Q: What does r2SCAN give for Ga3RuNi2Zr3 in P-62m, hexagonal?
A: The states at the Fermi level is 0.30 per eV per atom.

Task: estimate the r2SCAN result for Pt2Sc3Si3 in Cmcm, orthorhombic.
Answer: states at the Fermi level 0.30 per eV per atom

Task: estimate the r2SCAN result for Mg5La4 in I4/mmm, tetragonal.
Answer: states at the Fermi level 0.73 per eV per atom

Task: estimate the r²SCAN+rVV10 result for YbCa3Sb3 in Cc, monoclinic.
Answer: states at the Fermi level 0.76 per eV per atom

Q: What does r2SCAN give for TiSc3N4 in Cmmm, orthorhombic?
A: The states at the Fermi level is 0.18 per eV per atom.

Q: What does r²SCAN+rVV10 give for C18H16IS8 in P-1, triclinic?
A: The states at the Fermi level is 0.11 per eV per atom.

Q: What does r2SCAN give for ZnRu2MgY4 in R-3m, rhombohedral?
A: The states at the Fermi level is 0.57 per eV per atom.

Q: What does r2SCAN give for TcZr3 in Immm, orthorhombic?
A: The states at the Fermi level is 0.84 per eV per atom.